r²SCAN+rVV10 gives Cr(100) grown on SnO<sub>2</sub>(110) (remark: this method failed a lab check: work of separation) a W<sub>sep</sub> of 2.39 J/m².
a hydrogen-like model (on r²SCAN+rVV10's band mass) predicts that Li at an interstitial site in BiGa<sub>2</sub>P (I-42d, No. 122) (remark: a hydrogen-like estimate) has a donor depth below E<sub>c</sub> of 0.00 eV and an ionisation energy of the defect's deepest level with respect to the closer band edge of 0.00 eV.
r²SCAN+U gives Ac2MgMnO6 (Fm-3m) an energy above the hull (EAH) of 0.0 meV/atom, a mass per unit volume of 8.60 g/cm^3 and a formation energy per atom including spin-orbit coupling of -3.202 eV per atom.
r²SCAN+U predicts that MoVSc<sub>2</sub>O<sub>6</sub> (R3, No. 146) has a ⟨q<sub>Bader</sub>⟩(Sc) of 2.09 e, a ⟨q<sub>Bader</sub>⟩(V) of 1.95 e, a ⟨q<sub>Bader</sub>⟩(Mo) of 1.94 e and a ⟨q<sub>Bader</sub>⟩(O) of -1.35 e.
DFT (r2SCAN) gives the 119Sn Mössbauer spectrum of Ni8Pt2Sn (C2/m) a δ<sub>IS</sub> (Sn, rel. to CaSnO<sub>3</sub> or SnO<sub>2</sub>) of 1.32 mm/s, a quadrupole splitting ΔE<sub>Q</sub> of Sn of 0.12 mm/s, a V<sub>zz</sub> at the Sn nucleus of -1.34 ×10²¹ V/m² and an asymmetry parameter of the electric field gradient at Sn of 0.90.
HSE06+SOC gives the Al<sub>0.5</sub>Ga<sub>0.5</sub>As<sub>0.625</sub>Sb<sub>0.375</sub>/GaAsSb (56.25% Sb) interface on InP(001) a ΔE<sub>c</sub> (second layer relative to the first layer) of -0.326 eV, a ΔE<sub>v</sub> (first layer relative to the second layer) of -0.369 eV, a calculated E<sub>g</sub>(first layer) of 1.388 eV and a calculated E<sub>g</sub>(second layer) of 0.693 eV.
HSEsol predicts that SrIr2Si2 (I4/mmm) (+3% uniaxial strain along [100], other dimensions held) has a DOS near E<sub>F</sub> (about ±0.2 eV) of 0.202 states/eV per atom.
DFT (r2SCAN) predicts that EuIrGe3 (I4mm) has a largest sphere-integrated spin magnetic moment of 6.75 Bohr magnetons.
optB86b-vdW gives LaTh4N5 (I4/m) a magnetization M of 0.0 μB per atom.
hybrid DFT (HSE06) gives Zn on the Sn site in ordered inverse spinel SnZn<sub>2</sub>O<sub>4</sub> (P4<sub>1</sub>22, No. 91) a ZPL position for electron capture by a center of charge -1 of 1.83 eV, a relaxation energy for electron capture in charge state -1 of 0.71 eV, a mean phonon energy of the q → q − 1 electron-capture transition with q = -1 of 55 meV, a lower bound on the Huang–Rhys factor S for electron capture in charge state -1 of 13.0, a classical barrier for nonradiative electron capture in the -1 charge state of 0.44 eV and an emission peak energy for radiative electron capture in charge state -1 of 1.12 eV.
PBEsol+DMFT gives Cu<sub>3</sub>AlPt<sub>2</sub>TaTi (Pmm2, No. 25) a largest screened d-shell local moment in the paramagnetic phase of 0.213 Bohr magnetons, a largest equal-time local magnetic moment of any d shell of 1.607 Bohr magnetons and a quasiparticle mass enhancement of 1.078.
DFT (r2SCAN) gives IrYAsO (P4/nmm, No. 129) an ε<sub>2</sub> at 3 eV excluding the intraband (Drude) term of 8.9 and an ε<sub>2</sub> at 5 eV excluding the intraband (Drude) term of 7.7.
r²SCAN+SOC predicts that n-type carriers in ordered Mg<sub>0.6</sub>Hg<sub>0.4</sub>Se (I-4m2, No. 119) has a 900 K Seebeck coefficient when doped to 1e+18 carriers per cubic centimeter of -407 uV/K, a 900 K Seebeck coefficient when doped to 1e+19 carriers per cubic centimeter of -224 uV/K and a 900 K Seebeck coefficient when doped to 1e+20 carriers per cubic centimeter of -82 uV/K.
hybrid DFT (HSE06) predicts that Li<sub>2</sub>PoO<sub>3</sub> (Cmme, No. 67) has a calculated smallest direct band-gap energy E<sub>g</sub>,dir of 4.33 eV, a calculated E<sub>g</sub> (with SOC) of 3.89 eV and a calculated E<sub>g</sub>^dir (with SOC) of 3.91 eV.
r²SCAN+SOC gives Co<sub>10</sub>CrTi<sub>4</sub>Ge<sub>5</sub> (R-3m, No. 166) a magnetic anisotropy field H<sub>K</sub> of 0.12 T, a dimensionless magnetic hardness (κ) of 0.33, a theoretical (BH)_max of 45 kJ/m³ and a net spin magnetization of 0.58 T.
DFT (r2SCAN) predicts that SnCuMn<sub>2</sub>Ge (Pmma, No. 51) has a density of states at the Fermi level with spin-orbit coupling of 0.40 per eV per atom.
DFT (r2SCAN) predicts that KH<sub>5</sub> (Imm2, No. 44) has an enthalpy of formation of -0.1 eV per atom.
the study of a defect (r²SCAN+rVV10, against HSE06's band edges, with one trapped carrier's self-interaction removed) predicts that a P substitutional on S in AlZn<sub>2</sub>Cd<sub>2</sub>LiS<sub>6</sub> (P1, No. 1) has a ΔH<sub>f</sub> of the defect at E<sub>F</sub> = E<sub>VBM</sub> + E<sub>g</sub>/2 in its most favorable growth limit of 0.88 eV.
HSE06+SOC predicts that n-type carriers in Li<sub>2</sub>BaMgP<sub>2</sub>O<sub>8</sub> (P-3, No. 147) has a 300 K Seebeck coefficient when doped to 1e+18 carriers per cubic centimeter of -400 uV/K, a 300 K Seebeck coefficient when doped to 1e+19 carriers per cubic centimeter of -210 uV/K, a 300 K Seebeck coefficient when doped to 1e+20 carriers per cubic centimeter of -76 uV/K and a 300 K Seebeck coefficient when doped to 1e+21 carriers per cubic centimeter of -60 uV/K.
DFT (r2SCAN) predicts that GaSc<sub>6</sub>Si<sub>2</sub> (Immm, No. 71) has a largest sphere-integrated spin magnetic moment of 0.16 Bohr magnetons.
DFT (r2SCAN) predicts that Sn-119 Moessbauer spectrometry of SnIn<sub>2</sub>K<sub>2</sub>O<sub>6</sub> (C2/m, No. 12) has a δ<sub>IS</sub> (Sn, rel. to CaSnO<sub>3</sub> or SnO<sub>2</sub>) of 0.29 mm/s, a quadrupole splitting ΔE<sub>Q</sub> of Sn of -0.54 mm/s, a V<sub>zz</sub> at the Sn nucleus of 6.51 ×10²¹ V/m² and an asymmetry parameter of the electric field gradient at Sn of 0.17.
DFT (r2SCAN) predicts that the WN–β-Ga<sub>2</sub>O<sub>3</sub>(010) interface has an interface energy per unit area of 0.53 J/m².
DFT (r2SCAN) gives La<sub>2</sub>OS<sub>2</sub> (Pnma, No. 62) (at T = 300 K) a lattice thermal conductivity along the a axis within a single 100 nm grain of 0.94 W m-1 K-1, an intragrain lattice thermal conductivity along b for a grain size of 100 nm of 3.7 W m-1 K-1 and an intragranular κ<sub>lat</sub> along the c axis (grain size 100 nm) of 1.6 W m-1 K-1.
DFT (r2SCAN) gives Pb<sub>2</sub>HgMg<sub>6</sub> (P-62m, No. 189) a width of the energy range where the principal components of Re ε differ in sign of 0.45 eV and a mean imaginary dielectric constant ε₂ due to interband transitions at wavelengths of 800 to 2500 nm of 25.
DFT (r2SCAN) gives Ir<sub>2</sub>CoTi<sub>3</sub> (Cmmm, No. 65) an average volume per atom of 14 A^3/atom.
r²SCAN+rVV10 predicts that C<sub>8</sub>H<sub>9</sub>IO<sub>2</sub> (Cmc2<sub>1</sub>, No. 36) has an electron effective mass along b of 2.5 m_0, an electron effective mass m<sub>e</sub>* along the a direction of 3.2 m_0 and an electron effective mass m<sub>e</sub>* along the c direction of 7.0 m_0.
DFT (r2SCAN) predicts that a (1 1 2)-oriented Sn<sub>3</sub>AuSr surface (I4mm, No. 107) has a surface energy γ of 0.4 J/m².
hybrid DFT (HSE06) predicts that ScU3O10 (P-1) has a minimum electron effective mass m*<sub>e</sub>,min over all directions of 8.6 m_0, a density-of-states mass of conduction electrons of 21 m_0, a conduction band effective density of states N<sub>c</sub> at room temperature of 2.4e+21 per cm³, a valence band DOS mass of 30 m_0 and an effective valence band density of states (300 K) of 4.1e+21 per cm³.
DFT (r2SCAN) predicts that a (10-13)-oriented InPt<sub>2</sub>La surface (P6<sub>3</sub>/mmc, No. 194) (half a layer of In termination above LaPt<sub>2</sub>) has an outward relaxation of surface In atoms relative to the slab center of -0.11 Å.
DFT (r2SCAN) gives Co<sub>2</sub>YB<sub>2</sub> (I4/mmm, No. 139) an enthalpy of formation of -0.5 eV per atom.
MACE-MPA-0 (machine-learned potential) gives Y<sub>4</sub>CaSrO<sub>8</sub> (F-43m, No. 216) a polycrystalline transverse sound velocity of 3.143 km/s and a Debye temperature Θ<sub>D</sub> from the average sound velocity of 410.1 K.
DFT (r2SCAN) gives NbO<sub>5</sub>P (Cc, No. 9) a mass per unit volume of 3.76 g/cm^3, a decomposition energy (negative if stable) of 11 meV/atom and a cohesive energy of 6.11 eV per atom.